Simulation summary

Formula	Symmetry	Method	Result
HfZrS4	C2/m, #12	PBE+D3(BJ)	conventional cell volume 259.8 Å³; number of formula units Z 2
D022 vanadium trialuminide	-	DFT-PBEsol	cell volume V (Z = 2) 115.4 Å³
CsLiMn2P2	P4/nmm	HSE06+D3	unit cell volume (12 atoms) 249.7 Å³
GaGeAsO6	P42nm, #102	DFT-r2SCAN	unit cell volume (Z = 2) 169.2 Å³